1. MgSc₄Se₅ in I4/m: r2SCAN ωp 3.97 eV, rms band velocity at the Fermi level 4.75 ×10⁵ m/s, ρλ 16.1 ×10⁻¹⁶ Ω m², lowest free-carrier plasma energy 3.44 eV, maximum plasma energy ħω_p 4.86 eV, resistivity–mean free path product along the best axis 12.1 ×10⁻¹⁶ Ω m²
2. Ga₂Al₅ in R3̄m: r2SCAN unscreened Drude plasma frequency ħω_p 12.52 eV, minimum Drude plasma frequency over polarization directions 12.46 eV, first (lowest) plasmon energy 14.91 eV, LSPR quality factor −ε′/ε″ (λ = 633 nm) 8.4, fraction of incident sunlight absorbed by an opaque specimen 3 %, luminous transmittance of a 10 nm thick film 9 %
3. Rb3GeS3 in C2/m: r2SCAN + spin-orbit coupling valence-band spin splitting 0.00 meV, α (VB spin splitting) 0.00 eV Å, CB spin splitting 0.00 meV, conduction band spin splitting parameter αc 0.00 eV Å
4. non-crystalline InGeAsSe (atomic ratio In:Ge:As:Se = 10:8:50:32): r2SCAN+rVV10 (remark: a learned potential made the glass; this method failed its lab check; its conductivities tend to be low) AF thermal conductivity at 300 K 0.176 W/mK, α(300 K) 0.120 mm²/s